{"compound": "Hg2BeTe3", "space_group": "P-3m1", "method": "WC", "N(E) within ~0.2 eV of EF [states/eV per atom]": 0.526}
{"compound": "TiNi9Zn2", "space_group": "P4/mmm", "method": "r2SCAN", "calculated band gap [eV]": 0.00}
{"compound": "non-crystalline Si–C (36 at.% Si and 64 at.% C, density 2.861 g/cm³)", "method": "r²SCAN+rVV10", "remark": "a learned potential made the glass; this method failed its lab check; its conductivities tend to be low", "κAF at 300 K [W/m-K]": 1.30, "thermal diffusivity (300 K) [mm²/s]": 0.618}
{"compound": "ordered Si0.5Ge0.5", "system": "F hopping between interstitial positions, ordered zinc-blende, q=+1", "method": "HSE06", "remark": "At the lowest form or the saddle a carrier is only weakly bound, and spreads over much of the supercell; not checked against measurements", "3D migration barrier [eV]": 1.33}
{"compound": "As2Se5", "space_group": "Fdd2", "method": "r²SCAN+rVV10", "V/N [Å³ per atom]": 30.6}
{"compound": "trirutile MgO6Ta2", "system": "Ti replacing Ta", "method": "r²SCAN with HSE06 band edges", "remark": "further charges may be stable", "no-phonon line energy for electron trapping by the defect in charge state 0 [eV]": 3.79, "E_rel (e⁻ capture at q = 0) [eV]": 1.35, "average phonon energy ⟨ħω⟩ for electron trapping at a defect of charge 0 [meV]": 54, "HR factor S, lower limit (e⁻ capture, charge state 0)": 25.1, "classical electron capture barrier for charge state 0 [eV]": 1.10, "PL peak position for radiative electron capture by the 0 charge state [eV]": 2.44}
{"compound": "clinoenstatite-type GeMgO3", "system": "Ge-on-Mg antisite, atomic position 4e: 0, 0.09, 0.25", "method": "r²SCAN with HSE06 band edges", "remark": "further charges may be stable", "ZPL energy for hole capture by the 0 charge state [eV]": 3.23, "relaxation energy for hole capture in charge state 0 [eV]": 1.20, "average phonon energy ⟨ħω⟩ for hole trapping at a defect of charge 0 [meV]": 64, "S (Huang–Rhys, lower bound) for h⁺ capture at q = 0": 18.8, "vertical emission energy for radiative hole capture by the 0 state [eV]": 2.03}
{"compound": "Ag2F8Rh", "space_group": "C2/m", "method": "r²SCAN shifted to the HSE06 gap", "calculated absorption onset relative to the band gap [eV]": 0.18, "direct absorption onset at α = 10 μm⁻¹ [eV]": 1.98, "ideal solar cell efficiency η (thickness L = 0.5 μm, direct absorption) [%]": 22.9}
{"compound": "ordered ZnTe0.5Se0.5", "space_group": "P3m1", "system": "hole transport", "method": "HSE06+SOC", "absolute Seebeck coefficient S(T = 900 K) at doping level N = 1e+18 cm⁻³ [μV/K]": 556, "absolute Seebeck coefficient S(T = 900 K) at doping level N = 1e+19 cm⁻³ [μV/K]": 360, "absolute Seebeck coefficient S(T = 900 K) at doping level N = 1e+20 cm⁻³ [μV/K]": 182, "absolute Seebeck coefficient S(T = 900 K) at doping level N = 1e+21 cm⁻³ [μV/K]": 69}
{"compound": "Bi3Fe3O12SrTi", "space_group": "R3", "system": "(10-14) slab", "method": "r²SCAN+U", "surface formation energy [J/m²]": 0.85}
{"compound": "Ag4AuPd", "space_group": "C2/m", "method": "r2SCAN", "density of states at the Fermi energy including spin-orbit interaction [per eV per atom]": 0.26}
{"compound": "Al15Au3Cu2Y5", "space_group": "I4mm", "method": "r2SCAN", "interband ε2 at 0.5 eV": 25, "interband ε2 at 0.75 eV": 50, "interband ε2 at 1 eV": 30, "interband ε2 at 1.25 eV": 33, "interband ε2 at 1.5 eV": 32, "interband ε2 at 2 eV": 26}